First-principles data

YNiGe in No. 44 was studied in r²SCAN, where its V/N equals 18 Å3/atom.

Ni2CuAl3 in No. 164 was studied in r²SCAN, where its V/N equals 12 Å3/atom.

GdAgO in No. 129 was studied in SOGGA, where its V/N equals 18 Å3/atom.

Within r²SCAN, Ag2RuBr6 in No. 225 (remark: not the ground state) is found to have a V/N of 27 Å3/atom.